First-principles data

[DFT (r2SCAN)] trigonal EuGaSnH (space group P3m1, No. 156): magnetic moment = 1.75 μB per atom
[r2SCAN+rVV10] trigonal Cr₂SnBi₄ (space group P3̄m1, No. 164): magnetic moment = 0.00 μB per atom
[DFT (r2SCAN)] monoclinic FeRhAs₆ (space group C2/m, No. 12): magnetic moment = 0.00 μB per atom
[DFT (r2SCAN)] Gd2HfN3 (space group P-3m1): magnetic moment = 0.00 μB per atom
[HSE06+D3] In(NO3)(OH)F (space group C2/m): magnetic moment = 0.00 μB per atom
[r2SCAN+U] rutile MoO2 (space group P42/mnm): magnetic moment = 0.67 μB per atom
[DFT (r2SCAN)] monoclinic Sr₂Ag₂RuO₆ (space group C2/m, No. 12): magnetic moment = 0.18 μB per atom
[DFT (r2SCAN)] yavapaiite-type BaGe(PO₄)₂ (space group C2/m, No. 12): magnetic moment = 0.00 μB per atom
[DFT (r2SCAN)] cubic GaSi (space group F4̄3m, No. 216): magnetic moment = 0.00 μB per atom
[DFT (r2SCAN)] KZr4O2N3 (space group R-3m): magnetic moment = 0.00 μB per atom
[DFT (r2SCAN)] orthorhombic WOs₂Ir (space group Cmcm, No. 63): magnetic moment = 0.00 μB per atom
[DFT (r2SCAN)] orthorhombic Ba₂LaF₈ (space group Immm, No. 71): magnetic moment = 0.09 μB per atom